Simulation summary

According to r2SCAN, Zr3N4 [Fd-3m] has an enthalpy of formation of -1.77 eV/atom. At the r2SCAN level, Sc5IrPt2 [Pbam] shows an enthalpy of formation of -1.02 eV/atom.